Computed values

formula & space group & method & result \\
\hline
BeB$_2$CN$_4$ & P$\bar{6}$ & HSE & unit cell volume (Z = 3) 270.5 Å³; volume per atom 11.27 Å³ \\
ReAlGe & P4/nmm & GGA-PBEsol & volume of the conventional unit cell 85.37 Å³; number of formula units Z 2; volume per atom 14.23 Å³ \\